Calculated properties

Compound, Symmetry, Theory, Result
trigonal ordered Ga0.5Al0.5P, P3m1, DFT (PBE), conventional cell volume (8 atoms) 166.9 Å³
rhombohedral GeHfN8Si4, R3m, TPSS, conventional cell volume (hexagonal axes) 400.2 Å³; number of formula units Z 3
tetragonal AgAl5, P4/mmm, OFR2, conventional cell volume 96.20 Å³; number of formula units Z 1
monoclinic Cu2O2Pb, C2/c, revPBE, conventional cell volume 327.2 Å³; number of formula units Z 4; volume per atom 16.36 Å³
tetragonal CeCu2Si2, I4/mmm, AM05, conventional cell volume (Z = 2) 157.4 Å³
orthorhombic CrO5P, Pnma, r2SCAN+rVV10, conventional cell volume (Z = 4) 322.3 Å³
HfTa2Zr3GaBi2, Amm2, AM05, conventional cell volume 375.6 Å³; number of formula units Z 2
Ac2ZnZrO6, C2/m, HSE06 hybrid DFT, conventional cell volume (20 atoms) 277.4 Å³; volume per atom 13.87 Å³